Simulation summary

Compound  Space group  Theory  n∞  Optical dielectric constant  Refractive index at a wavelength of 589 nm  Double refraction at long wavelengths  Birefringence Δn at 589 nm  V-number
Cl6CsSnTl  P312, trigonal  r2SCAN+rVV10 shifted to the HSE06 gap  1.70  2.90  1.74  0.038  0.044  28
C9H18ClN  P21, monoclinic  r2SCAN+rVV10 shifted to the HSE06 gap  1.62  2.62  1.63  0.013  0.013  61
K6Fe2O5  Cm  r2SCAN+U shifted to the HSE06 gap  1.76  3.10  1.83  0.042  0.069  12
Cl2INY2  C2/m, monoclinic  r2SCAN+rVV10 shifted to the HSE06 gap  2.02  4.08  2.09  0.035  0.036  20